First-principles data

Within r²SCAN, Y3Co2B2N3 (space group I4/mmm, #139) is found to have a magnetic moment per formula unit of 0.17 μB.

Within HSE06+D3, KNH2 (space group P21/m) is found to have a magnetic moment per formula unit of 0.00 μB.

Within r²SCAN, CaIn2P2 (space group P63/mmc, #194) is found to have a magnetic moment per formula unit of 0.00 μB.

Mg6Ga7O16 (space group I-43d, #220) was studied in r²SCAN, where its magnetic moment per formula unit equals 0.00 μB.

Na2TeI6 (space group P-31m, #162) was studied in r2SCAN+rVV10, where its magnetic moment per formula unit equals 0.00 μB.

Within r²SCAN, Pd6Al2B (space group P-62m, #189) is found to have a magnetic moment per formula unit of 0.00 μB.

Co2CO (space group P-6m2, #187) was studied in WC (remark: another spin order may be lower), where its magnetic moment per formula unit equals 2.05 μB.

Cr2Se3 (space group R-3c) was studied in r2SCAN+rVV10, where its magnetic moment per formula unit equals 6.0 μB.

Within r2SCAN+rVV10, K3Ca2USe6 (space group C2/m) is found to have a magnetic moment per formula unit of 0.00 μB.

Within HSE06, SbO2F (space group P21/c, #14) is found to have a magnetic moment per formula unit of 0.00 μB.

K2AmTe3O12 (space group R-3m, #166) was studied in r²SCAN, where its magnetic moment per formula unit equals 0.00 μB.

LiMn6Sn6 (space group P6/mmm, #191) was studied in r²SCAN, where its magnetic moment per formula unit equals 0.00 μB.

EuRu2Si2 (space group I4/mmm, #139) was studied in r²SCAN, where its magnetic moment per formula unit equals 7.0 μB.

Within r²SCAN, NaZnSb (space group Pbca, #61) is found to have a magnetic moment per formula unit of 0.00 μB.

Li5Nb5WO18 (space group P1, #1) was studied in r2SCANh, where its magnetic moment per formula unit equals 0.00 μB.

Rb2CuP (space group Cmcm, #63) was studied in r²SCAN, where its magnetic moment per formula unit equals 0.00 μB.

Within r²SCAN, Ag2InGe (space group F-43m, #216) is found to have a magnetic moment per formula unit of 0.00 μB.

MoIn4 (space group Immm) was studied in WC (remark: another spin order may be lower), where its magnetic moment per formula unit equals 1.06 μB.

Within r²SCAN, ScNi2Si2 (space group I4/mmm, #139) is found to have a magnetic moment per formula unit of 0.00 μB.

Within r2SCAN+rVV10, RbCdScSe3 (space group Cmcm) is found to have a magnetic moment per formula unit of 0.00 μB.

AgRuO3 (space group R-3, #148) was studied in vdW-DF-cx, where its magnetic moment per formula unit equals 0.00 μB.

CaMnGe (space group P63/mmc, #194) was studied in r²SCAN, where its magnetic moment per formula unit equals 0.00 μB.

CoCu (space group P-6m2, #187) was studied in RPBE, where its magnetic moment per formula unit equals 1.54 μB.

KScBr4 (space group P-1, #2) was studied in r²SCAN, where its magnetic moment per formula unit equals 0.00 μB.